With DFT-r2SCAN, we obtain for K2NiF4-type Ca2SiO4 (at T = 600 K) a lattice thermal conductivity κL of an individual 100 nm crystallite along the a axis of 7.4 W/(m·K), a lattice thermal conductivity κL of an individual 100 nm crystallite along the b axis of 7.4 W/(m·K) and a phonon thermal conductivity in the c direction inside one 100 nm grain of 4.8 W/(m·K). With r²SCAN+D3(BJ)-ATM, we obtain for CGa4Cl6O (R3m, #160) an enthalpy of formation of -0.95 eV per atom. Calculations on hole-type charge carriers in InBiBa4O8 (Cmmm, #65) with HSE06+SOC yield a thermoelectric power (TEP) at 900 K with doping of 1e+18 per cubic centimetre of 758 μV/K, a thermoelectric power (TEP) at 900 K with doping of 1e+19 per cubic centimetre of 559 μV/K, a thermoelectric power (TEP) at 900 K with doping of 1e+20 per cubic centimetre of 362 μV/K and a thermoelectric power (TEP) at 900 K with doping of 1e+21 per cubic centimetre of 174 μV/K. Calculations on AlGa2Zr (I-4m2, #119) with DFT-PBEsol yield an enthalpy of formation of -0.55 eV per atom. Calculations on Cu3MnSe4 (P-43m) with DFT-r2SCAN yield a spectral position of the reflectivity minimum of 680 nm and a reflectance at the dip of 16 %. Calculations on Ba2Sb2O5 (Pnma, #62) with DFT-r2SCAN yield a convex hull distance ΔE_hull of 0.0 meV/atom, an E_coh of 4.87 eV per atom, a D_calc of 5.28 g/cm3 and an E_form (SOC) of -2.270 eV per atom. With r²SCAN with HSE06 band edges, we obtain for V_Co in CoSbS3 (Pnma, #62) (at the chemical potential limit most favorable to the defect) (remark: further charges may be stable) a formation energy at the VBM for charge state +3 of 2.33 eV, a formation energy at the VBM for charge state +2 of 1.40 eV, a formation energy at the VBM for charge state +1 of 1.57 eV, a formation energy at the VBM for charge state 0 of 1.71 eV, a formation energy at the VBM for charge state -1 of 2.07 eV and a formation energy at the VBM for charge state -3 of 3.38 eV. With r²SCAN+rVV10, we obtain for the CdCu2GeTeSe3 (110) surface (Cm, #8) (terminated by a half-occupied layer of Te over Cd, from the bulk band edges) a surface IP of 4.52 eV.